First-principles data

Calculations on orthorhombic K2NaScAs2 (Ibam) with HSEsol yield a unit cell volume (Z = 4) of 689.5 Å³.